We ran DFT (r2SCAN) on intermetallic La$_5$Ni$_2$Ga$_3$ [Cmcm, #63] and found that its 4s orbital population per Ga atom (occupied states) is 1.2, its DOS-weighted average of E − E$_F$ over occupied Ga 4s states is -6.24 eV, its 4p orbital population per Ga atom (occupied states) is 2.2 and its DOS-weighted average of E − E$_F$ over occupied Ga 4p states is -1.68 eV.
When a (101)-oriented C$_{11}$H$_{18}$CdO$_{10}$ surface [P$\bar{1}$, #2] (outermost layer H (out of CdC$_{11}$H$_5$O$_5$), subsurface half a layer of H, O, 2 H, 2 H, half a layer of H, 2 O, CdC$_{11}$H$_4$O$_5$ (out of CdC$_{11}$H$_5$O$_5$) and 3 H, from the bulk band edges) is calculated with hybrid DFT (HSE06), the surface electron affinity χ is 0.98 eV.
We ran DFT (r2SCAN) on In$_6$AlSb$_7$ (indium aluminum antimonide) [R3m, #160] (+2% [0001] uniaxial strain) and found that its unit cell dimension a is 4.581 Å, its c lattice constant is 80.37 Å, its density is 5.348 g/cm³, its mean NN distance is 2.809 Å, its shortest center-to-vertex distance in the In coordination polyhedron is 2.831 Å and its d$_{max}$ from In to its first coordination shell is 2.877 Å.
We ran DFT (r2SCAN) on CdZnOS [P4/nmm] (remark: without LO-TO splitting) and found that its highest Γ-point phonon frequency is 588 cm-1.
When BaMg$_2$As$_2$(10$\bar{1}$1)/Ag$_3$AsSe$_3$(11$\bar{2}$0), fit 2 is calculated with r2SCAN+rVV10, the separation work is 0.799 J/m², the minimum interfacial distance is 2.51 Å and the interface dipole potential is -1.32 eV.
We ran r2SCAN+rVV10 on NbMoSe$_4$ (niobium molybdenum selenide) [Pmmn, #59] and found that its barrier height for layer gliding is 1.80 meV/Å² and its sliding energy barrier (higher value if there are two interlayer gaps) is 1.80 meV/Å².
We ran DFT (r2SCAN) on intermetallic BaCaAg$_2$ [P4/mmm, #123] and found that its density of electronic states at ε$_F$ is 0.68 per eV per atom.
When Gd$_5$Fe$_2$B$_6$ (gadolinium iron boride) [R$\bar{3}$m, #166] is calculated with DFT (PBEsol), the minority-spin transport electron-phonon coupling constant is 0.14.
When CsHBrF [Pm, #6] is calculated with r2SCAN+rVV10, the hole effective mass along b is 0.73 m_0, the m$_h$ at 6° to the (100) plane normal is 15 m_0 and the m$_h$* (6° from c) is 39 m_0.
When InGa$_2$Sb$_3$ (indium gallium antimonide) [Cc, #9] is calculated with r2SCAN + spin-orbit coupling (remark: The undoped crystal's own electrons and holes change the coefficient by 10 μV/K or more up to 10¹⁸ per cm³ at 300 K, up to 10¹⁹ at 600 K and up to 10¹⁹ at 900 K, and the second set's often at heavier doping and lower temperature too. Those values, of which some even have their sign reversed, hang on the gap, and on giving electrons and holes the same relaxation time. r2SCAN usually makes a gap too narrow. HSE06 gives these bands a gap of 0.40 eV), the 300 K conductivity-to-relaxation-time ratio (undoped) is 0.083 ×10¹⁸ per Ω m s, the 600 K conductivity-to-relaxation-time ratio (undoped) is 0.46 ×10¹⁸ per Ω m s and the 900 K conductivity-to-relaxation-time ratio (undoped) is 1.2 ×10¹⁸ per Ω m s.
We ran DFT (r2SCAN) on intermetallic Ba$_3$Ag$_4$Al$_7$ [C2/m, #12] and found that its C$_{abs}$/V of a small sphere in water (400–700 nm) is 17 μm²/μm³ and its C$_{abs}$/V of a small sphere in water (700–1350 nm) is 5.2 μm²/μm³.
We ran DFT (r2SCAN) on La$_2$CoAuN (lanthanum cobalt gold nitride) [P4/mmm, #123] and found that its mean La Bader volume is 21.4 Å3, its mean Co Bader volume is 16.8 Å3, its mean Au Bader volume is 30.3 Å3 and its mean N Bader volume is 12.5 Å3.
We ran r2SCAN+rVV10 on ZnY$_6$Te$_3$S$_2$ [C2/m, #12] and found that its mean Y Bader volume is 16.6 Å3, its mean Zn Bader volume is 33.2 Å3, its mean Te Bader volume is 39.0 Å3 and its mean S Bader volume is 28.7 Å3.
We ran DFT (r2SCAN) on intermetallic CaScPd$_6$ [P4/mmm, #123] and found that its elastic modulus c$_{11}$ is 155 GPa, its elastic modulus c$_{12}$ is 112 GPa, its elastic modulus c$_{13}$ is 114 GPa, its elastic modulus c$_{33}$ is 157 GPa, its elastic modulus c$_{44}$ is 63.7 GPa and its elastic modulus c$_{66}$ is 67.4 GPa.
When the a-Si$_{0.7}$Ti$_{0.3}$O$_2$/SiGe$_3$ interface is calculated with DFT (r2SCAN) (remark: a learned potential made the glass; this method failed its lab check), the ρ (insulator) is 2.359 g/cm³ and the insulator ε$_∞$ is 2.533.
When intermetallic Nb$_5$Cr [Cmmm, #65] is calculated with DFT (r2SCAN), the average volume per atom is 16.9 Å^3/atom.